UFe2Si2 (I4/mmm), (101) surface, ending in half a plane of U over Fe
functional: DFT-r2SCAN
magnetic moment within the atomic spheres of the uppermost U atoms: 2.48 Bohr magnetons

HoMnSi (100) (Pnma), top layer Si, then Mn
functional: DFT-r2SCAN
remark: 4f moments left out
magnetic moment within the atomic spheres of the uppermost Mn atoms: 3.54 Bohr magnetons

Sc2FeSi2 (010) (C2/m), top layer Sc2FeSi2, then Sc2FeSi2
functional: DFT-r2SCAN
magnetic moment within the atomic spheres of the uppermost Fe atoms: 2.49 Bohr magnetons

α-silver(II) fluoride (100), top layer a half layer of F, then a half layer of Ag, F, a half layer of F and Ag
functional: DFT-r2SCAN
magnetic moment within the atomic spheres of the uppermost Ag atoms: 0.52 Bohr magnetons

CrSiF6 (010) (P-1), top layer F, then 2 F
functional: r2SCAN+U
magnetic moment within the atomic spheres of the uppermost Cr atoms: 3.13 Bohr magnetons

CuZn(OH)3Cl (010) (P21/m), top layer a half layer of H, then a half layer of O, a half layer of Cu, a half layer of O, a half layer of H and ZnOHCl
functional: r2SCAN+rVV10
magnetic moment within the atomic spheres of the uppermost Cu atoms: 0.62 Bohr magnetons

Fe3Pt (111) (Fm-3m), top layer a half layer of Fe, then Fe and Pt
functional: DFT-r2SCAN
magnetic moment within the atomic spheres of the uppermost Fe atoms: 3.02 Bohr magnetons
magnetic moment within the atomic spheres of the uppermost Pt atoms: 0.53 Bohr magnetons

TaVO4 (10-1) (P21/c), top layer 2 O, then TaV
functional: r2SCAN+U
magnetic moment within the atomic spheres of the uppermost V atoms: 1.50 Bohr magnetons

RbBaMnO4 (210) (Pnma), top layer O, then O
functional: r2SCAN+U
magnetic moment within the atomic spheres of the uppermost Mn atoms: 1.53 Bohr magnetons

VMnAs (001) (P4/nmm), top layer Mn, then As
functional: DFT-r2SCAN
magnetic moment within the atomic spheres of the uppermost Mn atoms: 3.93 Bohr magnetons

Mn7Pd9 (111) (I4/mmm), top layer Mn7Pd9, then Mn7Pd9
functional: DFT-r2SCAN
magnetic moment within the atomic spheres of the uppermost Mn atoms: 4.24 Bohr magnetons

grattarolaite (Fe3O3(PO4)) (R3m), (11-20) surface, ending in half a plane of FeO over half a plane of FeO and O
functional: r2SCAN+U
magnetic moment within the atomic spheres of the uppermost Fe atoms: 3.67 Bohr magnetons

iridium tetrafluoride (010) (Fdd2), top layer a half layer of F, then a half layer of F and Ir
functional: DFT-r2SCAN
magnetic moment within the atomic spheres of the uppermost Ir atoms: 0.66 Bohr magnetons

Ag(AsF6)2 (100) (P-1), top layer F, then 2 F
functional: r2SCAN+rVV10
magnetic moment within the atomic spheres of the uppermost Ag atoms: 0.59 Bohr magnetons

PuWC2 (101) (Pnma), top layer Pu, then C
functional: DFT-r2SCAN
magnetic moment within the atomic spheres of the uppermost Pu atoms: 4.36 Bohr magnetons

Nb3CrB7 (113) (Cmcm), top layer B, then NbCrB4
functional: DFT-r2SCAN
magnetic moment within the atomic spheres of the uppermost Cr atoms: 1.78 Bohr magnetons

A15 V3Au (Pm-3n), (100) surface, ending in half a plane of V over V2Au
functional: DFT-r2SCAN
magnetic moment within the atomic spheres of the uppermost V atoms: 1.94 Bohr magnetons

CmSi2 (112) (I41/amd), top layer Si, then Cm
functional: DFT-r2SCAN
mCm (topmost Cm atoms, within atomic spheres): 6.81 Bohr magnetons

HoCo2In (100) (Pmma), top layer a half layer of Co, then HoCoIn
functional: DFT-r2SCAN
remark: 4f moments left out
magnetic moment within the atomic spheres of the uppermost Co atoms: 2.02 Bohr magnetons

K17Fe5O16 (010) (Cm), top layer K, then K and O
functional: r2SCAN+U
magnetic moment within the atomic spheres of the uppermost Fe atoms: 3.69 Bohr magnetons

ferrous pyrophosphate (001) (P-1), top layer 2 O, then Fe
functional: r2SCAN+U
magnetic moment within the atomic spheres of the uppermost Fe atoms: 3.36 Bohr magnetons

fenaksite (KNaFeSi4O10), (01-1) slab, top layer O, then Fe
functional: r2SCAN+U
magnetic moment within the atomic spheres of the uppermost Fe atoms: 3.28 Bohr magnetons

FeCuSb (001) (P4/nmm), top layer Sb, then Cu
functional: DFT-r2SCAN
magnetic moment within the atomic spheres of the uppermost Fe atoms: 2.86 Bohr magnetons

UPdGe (101) (Pnma), top layer U2PdGe, then PdGe
functional: DFT-r2SCAN
magnetic moment within the atomic spheres of the uppermost U atoms: 2.55 Bohr magnetons

ScTi2Ga4 (100) (I4/mmm), top layer 2 Ga, then ScTi2
functional: DFT-r2SCAN
magnetic moment within the atomic spheres of the uppermost Ti atoms: 0.41 Bohr magnetons

NbVO4 (110) (C2/m), top layer O, then O and V
functional: r2SCAN+U
magnetic moment within the atomic spheres of the uppermost V atoms: 1.47 Bohr magnetons

YMg2Co (010) (P-1), top layer Y, then MgCo
functional: DFT-r2SCAN
magnetic moment within the atomic spheres of the uppermost Co atoms: 1.28 Bohr magnetons

EuPt2 (Fd-3m), (100) surface, ending in half a plane of Pt over Eu
functional: DFT-r2SCAN
magnetic moment within the atomic spheres of the uppermost Eu atoms: 6.86 Bohr magnetons

Na2CuCrF7 (110) (Pnma), top layer a half layer of F, then F, F, 2 F, 2 F, Na4Cu2Cr2, 2 F, 2 F, F, F and 2 F
functional: r2SCAN+U
magnetic moment within the atomic spheres of the uppermost Cr atoms: 2.33 Bohr magnetons
magnetic moment within the atomic spheres of the uppermost Cu atoms: 0.75 Bohr magnetons

Ag2FeF6 (010) (C2/m), top layer Ag, then 2 F
functional: DFT-r2SCAN
magnetic moment within the atomic spheres of the uppermost Fe atoms: 3.74 Bohr magnetons

YFe2B2 (103) (I4/mmm), top layer Fe, then B
functional: DFT-r2SCAN
magnetic moment within the atomic spheres of the uppermost Fe atoms: 2.59 Bohr magnetons

ZrMn4Al (100) (F-43m), top layer a half layer of Al, then 2 Mn
functional: DFT-r2SCAN
magnetic moment within the atomic spheres of the uppermost Mn atoms: 3.55 Bohr magnetons